Crystal  Space group  System  Theory  Remark  Result
NbSc2C2  C2/c  -  r2SCAN  -  reflectivity (450 nm) 35 %; reflectivity (550 nm) 37 %; reflectivity (633 nm) 38 %; reflectivity (650 nm) 39 %
BeP2  C2/c  neutral point defect V_Be, Wyckoff site 8f, x = 0.08, y = 0.19, z = 0.08, Be-rich chemical potential  r2SCAN  -  defect formation enthalpy ΔH_f 3.20 eV
Sr3MgMn2O7  Pmm2  -  r2SCAN+U  -  shear modulus G 61.5 GPa; Young's modulus (Y) 158 GPa; Poisson ratio (ν) 0.28; density 4.97 g/cm^3; modulus of hydrostatic compression 121 GPa; universal anisotropic index 0.98
InAgSe2  Pna2_1  electrons  r2SCAN with spin–orbit coupling  The undoped crystal's own electrons and holes change the coefficient by 10 μV/K or more up to 10¹⁸ per cm³ at 900 K, and the second set's often at heavier doping and lower temperature too. Those values hang on the gap, and on giving electrons and holes the same relaxation time. r2SCAN usually makes a gap too narrow. HSE06 gives these bands a gap of 0.99 eV  maximum power factor divided by relaxation time at 300 K 1.0 ×10¹⁰ W/(m K² s); maximum power factor divided by relaxation time at 600 K 2.8 ×10¹⁰ W/(m K² s); maximum power factor divided by relaxation time at 900 K 5.2 ×10¹⁰ W/(m K² s)
Mg3CaSi4O12  C2  -  r2SCAN  -  maximum longitudinal piezoelectric coefficient e_33* 0.35 C/m²; longitudinal piezoelectric d constant maximised over direction 2.2 pC/N; maximum piezoelectric strain constant in shear 3.4 pC/N; abs(d_h) 1.4 pC/N; longitudinal g_max 32.8 mV m/N; max. coupling kt² 1.1 %
tetragonal Ti3Bi4O12  -  holes  r2SCAN with spin–orbit coupling  -  thermoelectric power (TEP) at 300 K with doping of 1e+18 per cubic centimetre 533 uV/K; thermoelectric power (TEP) at 300 K with doping of 1e+19 per cubic centimetre 334 uV/K; thermoelectric power (TEP) at 300 K with doping of 1e+20 per cubic centimetre 138 uV/K; thermoelectric power (TEP) at 300 K with doping of 1e+21 per cubic centimetre 13 uV/K
Cu2GeS3  Imm2  (100) surface, 7.5 Å film  MACE-MPA-0 (machine-learned potential)  -  surface energy 0.35 J m-2
V4Rh4Pd5  I4/m  -  r2SCAN  -  μ_0M_s 0.21 T; spin polarization at E_F 39 %
AuGeTe  Pmn2_1  -  LDA  -  B_0 43 GPa
Ti2NdLiO6  Pmc2_1  -  r2SCAN  -  B/G 1.97; v_l 6.87 km/s; transverse sound velocity 3.78 km/s; average elastic wave velocity v_m 4.21 km/s; Debye temperature 560 K; lower limit of lattice thermal conductivity 1.6 W/(m·K)
AuAsSe  Pca2_1  -  r2SCAN+rVV10  -  energy above the convex hull 16 meV per atom; cohesive energy 3.28 eV atom⁻¹; density 8.33 g/cm^3; formation energy E_f calculated with spin–orbit coupling (SOC) -0.094 eV atom⁻¹
CaIn2TiO6  R3  at 300 K  r2SCAN  -  phonon frequency below which 50% of the heat is carried 62 1/cm; phonon frequency below which 90% of the heat is carried 126 1/cm
Al2AuSc  Cmcm  -  r2SCAN  metallic, and in good metals electrons carry most of the heat  B/G 1.85; v_l 5.31 km/s; transverse sound velocity 2.98 km/s; average elastic wave velocity v_m 3.31 km/s; Debye temperature 378 K; lower limit of lattice thermal conductivity 0.92 W/(m·K)
Mn3Cu2O8  C2/m  -  r2SCAN+U  -  vibrational free energy at 50 K 75 meV per atom; vibrational free energy at 100 K 74 meV per atom; vibrational free energy at 200 K 68 meV per atom; vibrational free energy at 298 K 55 meV per atom; vibrational free energy at 600 K -18 meV per atom; vibrational free energy at 1000 K -169 meV per atom
Ga6NP4As  P3m1  -  GFN1-xTB (tight binding)  without LO-TO splitting  highest optical phonon frequency at Γ 435 1/cm
ordered Hf0.5Zr0.5O2  Pc  Si_Hf–Ta_Hf pair, modeled as an ordered alloy  HSE06  -  double donor level (+2/+1) above E_v 0.78 eV; double donor level (+2/+1) below E_c 4.80 eV; transition level (+1/-1) above E_v 4.80 eV; transition level (+1/-1) below E_c 0.79 eV
AlGa3P3Sb  Cm  -  GFN1-xTB (tight binding)  -  lowest zone-center optical phonon frequency (negative if imaginary) 40.10 1/cm
In3IrO6  R-3  -  MACE-MPA-0 (machine-learned potential)  -  ΔE_f -1.43 eV atom⁻¹
Cu2B2Se3S  C2  -  r2SCAN, averaged at 300 K, over all directions  -  average hole effective mass 0.48 m_e
Mo2Na2O7  Cmce  at T = 300 K  r2SCAN  -  grain-interior phonon thermal conductivity parallel to a at 100 nm grain size 2.3 W/(m·K); b-axis κ_ph within one 100 nm crystallite 1.1 W/(m·K); κ_L along c in a single 100 nm grain 1.0 W/(m·K)
C18H12BeN2O2S2  Aea2  -  r2SCAN+rVV10  -  electric field gradient V_zz at N -5.38 ×10²¹ V/m²; (V_xx − V_yy)/V_zz at the N site 0.59; modulus of the nitrogen nuclear quadrupole coupling e²Qq/h 2.66 MHz; highest nuclear quadrupole resonance frequency of nitrogen 2.39 MHz; electric field gradient V_zz at Be -0.28 ×10²¹ V/m²; (V_xx − V_yy)/V_zz at the Be site 0.13
Sr2CaMgSe4  P2/m  -  r2SCAN+rVV10  -  √⟨u_a²⟩ of Mg at 298 K 0.126 Å; rms displacement of Mg along the b axis at 298 K 0.131 Å; square root of the c-axis mean-square displacement (MSD) of Mg at 298 K 0.130 Å; √⟨u_a²⟩ of Se at 298 K 0.094 Å; rms displacement of Se along the b axis at 298 K 0.095 Å; square root of the c-axis mean-square displacement (MSD) of Se at 298 K 0.095 Å
Pu2CuKS4  Cmcm  -  r2SCAN shifted to the HSE06 gap  -  theoretical blueshift of the absorption onset from the bandgap 0.03 eV; threshold energy for direct absorption of 10 per micrometer 1.60 eV; α_dir(589 nm) 11 per μm; ideal PCE at 0.5 μm absorber thickness (direct transitions only) 31.8 %
MoTaN  P4/nmm  at T = 600 K  r2SCAN  metallic, and in good metals electrons carry most of the heat; by PBEsol + spin-orbit coupling, their part is 63 W/(m K) at 300 K; the lattice part leaves out scattering by electrons, so may be too high  lattice heat conductivity 19 W/(m·K); lattice thermal conductivity κ_pure of isotopically pure material 22 W/(m·K); κ_lat (grain size 100 nm) 13 W/(m·K); phonon thermal diffusivity D_ph 6.1 mm²/s; ρc_v 3.17 MJ/(m³ K); heat-capacity-weighted mean anharmonic linewidth relative to frequency (%) 0.66
Ba3P3N7  P2/c  -  r2SCAN  -  B/G 2.11; v_l 5.54 km/s; transverse sound velocity 2.99 km/s; average elastic wave velocity v_m 3.33 km/s; Debye temperature 402 K; lower limit of lattice thermal conductivity 1.0 W/(m·K)
CoCeO3  Cmcm  -  HSE06  -  theoretical electronic band gap 2.18 eV
SrLa4Ag5  P4/mmm  -  r2SCAN  -  B_0 49 GPa
Pt2RhAl  Cmmm  -  r2SCAN  -  CIELAB lightness L* 83; a* value 0.00; CIELAB yellow-blue coordinate b* 3; C* 3
TiAg4Zn5  P4/mmm  -  r2SCAN  -  theoretical electronic band gap 0.00 eV
InIrLa3  P2_1/m  -  r2SCAN  -  reflectivity (450 nm) 47 %; reflectivity (550 nm) 52 %; reflectivity (633 nm) 56 %; reflectivity (650 nm) 56 %
film of SrHCl(001) (P4/nmm) on ZnSe(100) (F-43m)  -  -  r2SCAN+rVV10 with HSE06 band edges  -  valence-band edge of SrHCl above that of ZnSe -1.70 eV; conduction-band edge of SrHCl above that of ZnSe 1.00 eV
K2CaPbF6  P21/c  -  r2SCAN  -  electric field gradient V_zz at K -1.41 ×10²¹ V/m²; (V_xx − V_yy)/V_zz at the K site 0.67; modulus of the potassium nuclear quadrupole coupling e²Qq/h 2.05 MHz; highest nuclear quadrupole resonance frequency of potassium 1.10 MHz; electric field gradient V_zz at Ca 0.67 ×10²¹ V/m²; (V_xx − V_yy)/V_zz at the Ca site 0.44